| formula | space group | functional | result |
|---|---|---|---|
| BaMgAg2Al2 | P-3m1 | DFT-PBEsol | cell volume (6 atoms) 140.2 Å³ |
| Rb2Ce2Fe4O9 | Cmmm | r2SCAN+U | cell volume 485.5 Å³; number of formula units Z 2 |
| B1 silver bromide | - | PET-OMat-S+D3(BJ) (machine-learned potential) | cell volume (Z = 4) 188.0 Å³ |
| Rb5AgO2S | P4/mmm | r2SCAN+rVV10 | cell volume 279.0 Å³; number of formula units Z 1 |
| Au₂AgSn₄ | R3̄m, #166 | DFT (r2SCAN) | cell volume (hexagonal axes) 504.8 Å³; number of formula units Z 3; volume per atom 24.04 Å³ |
| K₂CdNpO₆ | Fm3̄m, #225 | DFT (r2SCAN) | cell volume (40 atoms) 603.2 Å³; volume per atom 15.08 Å³ |
| MgCuSTe | P4/mmm, #123 | DFT (r2SCAN) | cell volume (4 atoms) 79.97 Å³ |
| YFe₂C₂ | I4/mmm, #139 | hybrid DFT (HSE06) | cell volume 110.7 Å³; number of atoms in the cell 10 |